| compound | space group | system | functional | SCPH stabilisation temperature with a machine-learned force field corrected to the r2SCAN level [K] | SCPH anharmonicity σ at T = 300 K excluding zero-point fluctuations (interatomic potential corrected to the r2SCAN level) |
|---|---|---|---|---|---|
| Cs2RbH3 | P-3m1 | temperature: 300 | self-consistent phonons (a learned potential corrected by r²SCAN, on DFT's structure as the potential relaxed it when warm) | 0.0 | 0.37 |